crystal; space group; method; remark; result
CsRbSe; F-43m; PET-MAD-S 1.6 (machine-learned potential); -; unit cell volume (12 atoms) 564.3 Å³
CsRb3AuICl2; Pm; hybrid DFT (HSE06); -; "unit cell volume (8 atoms) 354.4 Å³; volume per atom 44.30 Å³"
PtCu3; Pmmm; EAM (force field); doubtful: it relaxed to a cell whose proportions differ from the given one's by over 8%; "cell volume 47.59 Å³; number of formula units Z 1"
NaLiTa2S4; P-3m1; LDA+SOC; -; "unit cell volume 126.5 Å³; number of formula units Z 1"
Ti3Mo5; C2; DFT (PBEsol); -; "conventional cell volume (16 atoms) 245.4 Å³; volume per atom 15.34 Å³"
Nb3W3Co6Ag; Cm; PET-OMat-S (machine-learned potential); -; "cell volume 360.1 Å³; number of formula units Z 2; volume per atom 13.85 Å³"
FrAg2CuTe2; C2/m; DFT (r2SCAN); -; "conventional cell volume 465.9 Å³; number of formula units Z 2"
Zr4RuAlC2; P-6m2; hybrid DFT (HSE06); -; volume of the conventional unit cell (8 atoms) 130.2 Å³
Sr3MgNb2O9; P-3m1; MACE-MPA-0 (machine-learned potential); -; cell volume (Z = 1) 200.2 Å³
SnZn2CdO4; Pm; SevenNet-0 (machine-learned potential); -; "cell volume V 114.7 Å³; number of atoms in the cell 8"
CrMoO6; P4mm; WC; doubtful: it relaxed to a cell whose proportions differ from the given one's by over 8%; cell volume (Z = 1) 107.9 Å³
Mg3Si2GeN6; P31m; PET-OMAD-S (machine-learned potential); -; "unit cell volume 134.9 Å³; number of atoms in the cell 12"
SrHfSe3; P-1; optPBE-vdW; -; "cell volume V 285.8 Å³; number of atoms in the cell 10"
Ti2V2Si3Pd; Pmmm; PET-OMat-S (machine-learned potential); -; unit-cell volume (Z = 1) 111.2 Å³
AlAsO4; I4_1/amd; r2SCAN+D3(BJ); -; "conventional cell volume 233.6 Å³; number of formula units Z 4"
CsSc4SiTe4; R-3m; r2SCAN+rVV10; -; "volume of the conventional unit cell (hexagonal axes) 836.1 Å³; number of atoms in the cell 30"
RbLaF4; Pnma; hybrid DFT (HSE06); -; "unit cell volume (Z = 4) 408.5 Å³; volume per atom 17.02 Å³"
Ca2Zr5O12; P1; DFT (PBE); -; volume of the conventional unit cell (19 atoms) 244.3 Å³
NaCaSb; P-62m; DFT (r2SCAN); -; unit-cell volume (9 atoms) 259.9 Å³
K24Mg3AlI32; R3m; r2SCAN+rVV10; -; "unit-cell volume (hexagonal axes) 15960 Å³; number of formula units Z 6"
Th2S3-type Ti2O3; -; MACE-MPA-0 (machine-learned potential); -; "unit cell volume 182.9 Å³; number of formula units Z 4; volume per atom 9.143 Å³"
Al3GaO6; R-3; SevenNet-l3i5 (machine-learned potential); -; unit cell volume (hexagonal axes, 60 atoms) 544.3 Å³
chalcopyrite AgAlSe2; -; B3LYP; -; "cell volume (Z = 4) 415.0 Å³; volume per atom 25.94 Å³"
MoIn; P2_1/m; DFT (r2SCAN); -; conventional cell volume (Z = 2) 74.35 Å³